Calculations on C$_{\mathrm{P}}$ in Hg1 P2 (P4$_3$2$_1$2, no. 96) (8b site (0.02, 0.02, 0.63), under growth conditions most favorable to the defect) with r²SCAN with HSE06 band edges (remark: further charges may be stable) yield a ΔH$_f$ (E$_F$ = E$_{VBM}$ + E$_g$/2) of 2.24 eV.
Experimentally, ZnTe (F-43m) has a hole mass of 0.65 m_e (298 K). Experimentally, ZnTe (phase not stated) has a hole mass of 0.6 m_e (weighted average). Calculations on zinc telluride (P4$_2$/mnm, no. 136) with r²SCAN+rVV10 yield a m$_h$ (∥ ab) of 0.72 m_e and a hole effective mass along c of 0.99 m_e.
With r²SCAN+D4, we obtain for Zr2PSe2 (P63mc) a mass density of 5.40 g/cm^3, an energy relative to competing phases of 10 meV per atom and an electronic density of states at the Fermi level N(E$_F$) of 0.31 per eV per atom.
With r²SCAN, we obtain for Ag2 Ca8 In1 (Cm, no. 8) a volume per atom of 33 Å3/atom.